LaPbSbO6 (No. 149)
functional: BLYP
static permittivity: 17